With r2SCAN+U, we obtain for trigonal Ba3MnGe2O8 in P-3m1, #164 an elastic constant (C11) of 150 GPa, an elastic constant (C12) of 64.1 GPa, an elastic constant (C13) of 44.5 GPa, an elastic constant (C33) of 229 GPa, an elastic constant (C44) of 37.0 GPa and an elastic constant (C14) of 2.3 GPa.
With DFT-r2SCAN, we obtain for orthorhombic Ca3AgGa2 in Cmmm, #65 an elastic constant (C11) of 81.8 GPa, an elastic constant (C12) of 9.0 GPa, an elastic constant (C13) of 34.8 GPa, an elastic constant (C22) of 83.5 GPa, an elastic constant (C23) of 32.8 GPa and an elastic constant (C33) of 57.8 GPa.
Calculations on monoclinic MgZn7O8 in Cm, #8 with DFT-r2SCAN yield an elastic constant (C44) of 41.6 GPa, an elastic constant (C55) of 39.8 GPa, an elastic constant (C66) of 39.9 GPa, an elastic constant (C15) of 0.0 GPa, an elastic constant (C25) of -0.3 GPa and an elastic constant (C35) of 0.2 GPa.
Calculations on monoclinic BaFe2F8 in C2, #5 with r2SCAN+U yield an elastic constant (C44) of 38.3 GPa, an elastic constant (C55) of 28.3 GPa, an elastic constant (C66) of 32.2 GPa, an elastic constant (C15) of -15.7 GPa, an elastic constant (C25) of -12.2 GPa and an elastic constant (C35) of 3.2 GPa.
Calculations on triclinic Sr13Ca2 in P-1, #2 with DFT-r2SCAN yield an elastic constant (C44) of 4.8 GPa, an elastic constant (C55) of 6.9 GPa, an elastic constant (C66) of 4.6 GPa, an elastic constant (C14) of -0.1 GPa, an elastic constant (C15) of 0.1 GPa and an elastic constant (C16) of -3.2 GPa.
With DFT-r2SCAN, we obtain for orthorhombic Mn5Fe3 in Cmmm, #65 an elastic constant (C44) of 88.9 GPa, an elastic constant (C55) of 127 GPa and an elastic constant (C66) of 96.8 GPa.
With r2SCAN+U, we obtain for Ba2CoSi2O7 in C2/c an elastic constant (C46) of -9.5 GPa.
With DFT-r2SCAN, we obtain for orthorhombic BaIn2Si2 in Cmcm, #63 an elastic constant (C44) of 19.8 GPa, an elastic constant (C55) of 37.1 GPa and an elastic constant (C66) of 23.0 GPa.